| Compound | Symmetry | Functional | Result |
|---|---|---|---|
| CuPO4 | P2_1/c, no. 14 | r2SCAN | shortest P–O bond length 1.53 Å; shortest Cu–O bond length 1.82 Å |
| MgScAlO4 | Imma, no. 74 | r2SCAN | shortest Al–O bond length 1.81 Å; shortest Mg–O bond length 2.09 Å; shortest Sc–O bond length 2.09 Å |
| Ca2Pd4SnSi3 | P-4m2 | r2SCAN | shortest Pd–Si bond length 2.39 Å; shortest Pd–Sn bond length 2.63 Å; shortest Ca–Pd bond length 3.19 Å |
| MgZnSi2O6 | C2/c | r2SCAN | shortest Si–O bond length 1.61 Å; shortest Zn–O bond length 1.93 Å; shortest Mg–O bond length 2.03 Å |
| vacancy-ordered double perovskite Cs2SnCl6 | - | r²SCAN+rVV10 | shortest Sn–Cl bond length 2.45 Å; shortest Cs–Cl bond length 3.64 Å |
| Li4Tb3ErS8 | R-3m, no. 166 | r2SCAN | shortest Er–S bond length 2.71 Å; shortest Li–S bond length 2.73 Å; shortest Tb–S bond length 2.74 Å |
| Ba2EuCl7 | P2_1/c, no. 14 | r²SCAN+rVV10 | shortest Eu–Cl bond length 2.72 Å; shortest Ba–Cl bond length 3.09 Å |
| K3UPu2S6 | C2/m, no. 12 | r²SCAN+rVV10 | shortest U–S bond length 2.80 Å; shortest Pu–S bond length 2.82 Å; shortest K–S bond length 3.18 Å |
| Pd(AsF6)2 | P-1, no. 2 | r²SCAN+rVV10 | shortest As–F bond length 1.68 Å; shortest Pd–F bond length 2.00 Å |
| Sc6Ge2BiTe3 | C2/m | r2SCAN | shortest Sc–Ge bond length 2.70 Å; shortest Sc–Bi bond length 2.91 Å; shortest Sc–Te bond length 2.91 Å |
| La2CrIr3P4 | P-4m2 | r2SCAN | shortest Ir–P bond length 2.36 Å; shortest Cr–P bond length 2.49 Å; shortest La–P bond length 3.14 Å |
| TaPd5Al4 | P4/mmm, no. 123 | r2SCAN | shortest Pd–Al bond length 2.60 Å; shortest Ta–Pd bond length 2.87 Å |
| Hf4CN | Imma | r2SCAN | shortest Hf–N bond length 2.24 Å; shortest Hf–C bond length 2.25 Å |
| NaMg2AlS4 | I-42m, no. 121 | r2SCAN | shortest Al–S bond length 2.25 Å; shortest Mg–S bond length 2.47 Å; shortest Na–S bond length 2.71 Å |
| Rb3Y2ThS6 | C2/m, no. 12 | r²SCAN+rVV10 | shortest Y–S bond length 2.78 Å; shortest Th–S bond length 2.81 Å; shortest Rb–S bond length 3.27 Å |
| AgSbTeO6 | P-31c, no. 163 | r2SCAN | shortest Te–O bond length 1.95 Å; shortest Sb–O bond length 2.00 Å; shortest Ag–O bond length 2.49 Å |
| C18H26F12HgN2P2S2 | P-1, no. 2 | r²SCAN+rVV10 | shortest H–C bond length 1.08 Å; smallest carbon–carbon separation d_min 1.38 Å; shortest N–C bond length 1.49 Å; shortest P–F bond length 1.61 Å; shortest C–S bond length 1.77 Å; shortest Hg–S bond length 2.35 Å |
| Fe14RuIr | Cmmm, no. 65 | r2SCAN | smallest iron–iron separation d_min 2.45 Å; shortest Fe–Ir bond length 2.52 Å; shortest Fe–Ru bond length 2.52 Å |
| CaNi | Pnma, no. 62 | r2SCAN | smallest nickel–nickel separation d_min 2.23 Å; shortest Ca–Ni bond length 2.86 Å |
| C17H14O5S | P-1, no. 2 | r²SCAN+rVV10 | shortest C–H bond length 1.08 Å; shortest C–O bond length 1.21 Å; smallest carbon–carbon separation d_min 1.36 Å; shortest O–S bond length 1.43 Å |
| LaCu2Ga | P6_3/mmc, no. 194 | r2SCAN | shortest Cu–Ga bond length 2.48 Å; shortest La–Cu bond length 2.99 Å |
| ordered EuZnGe0.5Si0.5 | P-6m2, no. 187 | r2SCAN | shortest Zn–Ge bond length 2.45 Å; shortest Zn–Si bond length 2.45 Å; shortest Eu–Zn bond length 3.25 Å |
| NbVMnNi9 | R3m, no. 160 | r2SCAN | smallest nickel–nickel separation d_min 2.45 Å; shortest V–Ni bond length 2.50 Å; shortest Mn–Ni bond length 2.52 Å; shortest Nb–Ni bond length 2.53 Å |
| SrHfN2 | P4/nmm, no. 129 | r2SCAN | shortest Hf–N bond length 1.99 Å; shortest Sr–N bond length 2.53 Å |
| SrCaTe2 | P63/mmc | r²SCAN+rVV10 | shortest Ca–Te bond length 3.18 Å; shortest Sr–Te bond length 3.34 Å |
| Li4Tb3TmSe8 | R-3m, no. 166 | r2SCAN | shortest Li–Se bond length 2.83 Å; shortest Tm–Se bond length 2.83 Å; shortest Tb–Se bond length 2.86 Å |
| YCu6Ga6 | Immm, no. 71 | r2SCAN | smallest copper–copper separation d_min 2.51 Å; shortest Cu–Ga bond length 2.51 Å; smallest gallium–gallium separation d_min 2.57 Å; shortest Y–Ga bond length 2.93 Å |
| Hf6Fe5Zn | Immm, no. 71 | r2SCAN | shortest Hf–Fe bond length 2.71 Å; shortest Hf–Zn bond length 2.78 Å |
| Tl2BiInCl6 | R3, no. 146 | r²SCAN+rVV10 | shortest Bi–Cl bond length 2.65 Å; shortest In–Cl bond length 3.02 Å; shortest Tl–Cl bond length 3.18 Å |
| Ag2HgGeSeS3 | Cm, no. 8 | r2SCAN | shortest Ge–S bond length 2.23 Å; shortest Ge–Se bond length 2.38 Å; shortest Ag–S bond length 2.51 Å; shortest Hg–S bond length 2.62 Å |
| Cu3Si | I4/mmm | r2SCAN | smallest copper–copper separation d_min 2.54 Å; shortest Cu–Si bond length 2.54 Å |
| MnPtCu2 | P4/mmm, no. 123 | r2SCAN | shortest Mn–Cu bond length 2.66 Å; shortest Pt–Cu bond length 2.66 Å |